DFT results

With r2SCAN, we obtain for Lu$_{2}$ReAl (Fm$\bar{3}$m, no. 225) a volume of the conventional unit cell (Z = 4) of 319.7 Å³.
Calculations on NbIrCoAl (P4$_{2}$/mmc, no. 131) with PBEsol yield a volume of the conventional unit cell (8 atoms) of 112.5 Å³ and a volume per atom of 14.07 Å³.
With r2SCAN, we obtain for CoTeSe (P2$_{1}$/c, no. 14) a volume of the conventional unit cell (Z = 4) of 238.2 Å³ and a volume per atom of 19.85 Å³.
With PET-MAD-S 1.6+D3(BJ) (machine-learned potential), we obtain for ordered Bi$_{2}$Te$_{0.5}$Se$_{2.5}$ (R3m, no. 160) a volume of the conventional unit cell (hexagonal axes, 30 atoms) of 892.0 Å³.
With PBEsol, we obtain for Mo8Rh4Al3Ni (I4/mmm) a volume of the conventional unit cell (Z = 2) of 459.5 Å³.
With r2SCAN+U, we obtain for MgWOF$_{5}$ (P4, no. 75) a volume of the conventional unit cell (Z = 1) of 114.8 Å³.
With r2SCAN, we obtain for BaSn$_{5}$ (P6/mmm, no. 191) a volume of the conventional unit cell (6 atoms) of 191.6 Å³.
With r2SCAN, we obtain for As2 Pd2 Sm1 (No. 139) a volume of the conventional unit cell (Z = 2) of 187.7 Å³ and a volume per atom of 18.77 Å³.
Calculations on LaLu$_{4}$AgS$_{8}$ (R3m, no. 160) with HSE06 yield a volume of the conventional unit cell (hexagonal axes, 42 atoms) of 1080 Å³ and a volume per atom of 25.71 Å³.
Calculations on Ga$_{4}$AlAs$_{3}$N$_{2}$ (C2, no. 5) with LDA yield a volume of the conventional unit cell (Z = 2) of 335.6 Å³ and a volume per atom of 16.78 Å³.
With r2SCAN, we obtain for Sr$_{5}$Si$_{2}$N$_{6}$ (C2/m, no. 12) a volume of the conventional unit cell of 436.8 Å³ and a number of atoms in the cell of 26.
With PBEsol, we obtain for VMoC (I$\bar{4}$m2, no. 119) a volume of the conventional unit cell (Z = 4) of 139.2 Å³ and a volume per atom of 11.60 Å³.
With PBEsol, we obtain for alpha-TeO2 (P41212) a volume of the conventional unit cell (Z = 4) of 174.7 Å³.
With PBE+D3(BJ), we obtain for WHf3Se8 (Pmm2) a volume of the conventional unit cell (12 atoms) of 274.6 Å³.
With HSE06, we obtain for Si$_{5}$C$_{6}$ (R$\bar{3}$c, no. 167) a volume of the conventional unit cell (hexagonal axes) of 673.9 Å³, a number of atoms in the cell of 66 and a volume per atom of 10.21 Å³.
With PBEsol, we obtain for NiPtF$_{6}$ (R$\bar{3}$, no. 148) a volume of the conventional unit cell (hexagonal axes, 24 atoms) of 283.6 Å³.
Calculations on γ-GeTe (Pnma) with optB88-vdW yield a volume of the conventional unit cell (8 atoms) of 232.4 Å³.
With r2SCAN+rVV10, we obtain for C$_{26}$H$_{22}$Bi$_{2}$Br$_{6}$S$_{4}$ (P$\bar{1}$, no. 2) a volume of the conventional unit cell (60 atoms) of 813.0 Å³.
With r2SCAN, we obtain for YInC$_{3}$N$_{6}$ (Cm, no. 8) a volume of the conventional unit cell of 270.3 Å³ and a number of atoms in the cell of 22.
Calculations on Li$_{2}$VO$_{2}$ (C2/m, no. 12) with CHGNet 0.3.0 (machine-learned potential) (remark: doubtful) yield a volume of the conventional unit cell (10 atoms) of 93.38 Å³.
Calculations on Ga$_{2}$AlInO$_{6}$ (R3, no. 146) with SevenNet-0 (machine-learned potential) yield a volume of the conventional unit cell (hexagonal axes) of 312.4 Å³, a number of atoms in the cell of 30 and a volume per atom of 10.41 Å³.
With optB86b-vdW, we obtain for HfW$_{2}$O$_{8}$ (P$\bar{3}$m1, no. 164) a volume of the conventional unit cell (11 atoms) of 176.8 Å³.
With HSE06, we obtain for MnAl (Cmcm, no. 63) a volume of the conventional unit cell of 125.1 Å³ and a number of atoms in the cell of 8.
Calculations on NbW$_{5}$Ta$_{2}$ (I4/mmm, no. 139) with WC yield a volume of the conventional unit cell (Z = 2) of 262.7 Å³ and a volume per atom of 16.42 Å³.
With r2SCAN+rVV10, we obtain for delafossite CuGaO$_{2}$ a volume of the conventional unit cell (hexagonal axes) of 129.5 Å³ and a number of formula units Z of 3.
With r2SCAN, we obtain for La$_{5}$ThIn$_{2}$ (P4/mmm, no. 123) a volume of the conventional unit cell (Z = 1) of 258.3 Å³.
With PET-MAD (a learned potential that was trained on r2SCAN), at its own relaxed structure and not DFT's, we obtain for rock salt AgCl a volume of the conventional unit cell (8 atoms) of 171.6 Å³ and a volume per atom of 21.45 Å³.
With MACE-MPA-0+D3(BJ) (machine-learned potential), we obtain for Y$_{3}$NbO$_{7}$ (Cmcm, no. 63) a volume of the conventional unit cell of 588.4 Å³ and a number of formula units Z of 4.
With PET-MAD-S 1.6 (machine-learned potential), we obtain for TaPbSe$_{2}$ (P$\bar{6}$m2, no. 187) a volume of the conventional unit cell of 99.17 Å³, a number of atoms in the cell of 4 and a volume per atom of 24.79 Å³.
With r2SCAN+U, we obtain for AlVO4 (P3121) a volume of the conventional unit cell of 278.3 Å³ and a number of atoms in the cell of 18.
Calculations on Zr$_{2}$RuFeSe$_{2}$ (R3m, no. 160) with PET-OMat-S (machine-learned potential) yield a volume of the conventional unit cell (hexagonal axes) of 320.8 Å³ and a number of formula units Z of 3.
With rev-vdW-DF2, we obtain for GaAl$_{2}$Te$_{3}$ (C2/m, no. 12) a volume of the conventional unit cell (24 atoms) of 745.9 Å³.